Simulation summary

Q: What does r²SCAN+SOC give for p-type transport in tetragonal SnMgAg2Se4 (space group I-42m) (remark: The undoped crystal's own electrons and holes change the coefficient by 10 μV/K or more up to 10¹⁸ per cm³ at 600 K and up to 10¹⁹ at 900 K, and the second set's often at heavier doping and lower temperature too. Those values, of which some even have their sign reversed, hang on the gap, and on giving electrons and holes the same relaxation time. r2SCAN usually makes a gap too narrow. HSE06 gives these bands a gap of 0.97 eV)?
A: The highest power factor normalised by the relaxation time at 300 K is 13 ×10¹⁰ W/(m K² s), the highest power factor normalised by the relaxation time at 600 K is 42 ×10¹⁰ W/(m K² s) and the highest power factor normalised by the relaxation time at 900 K is 63 ×10¹⁰ W/(m K² s).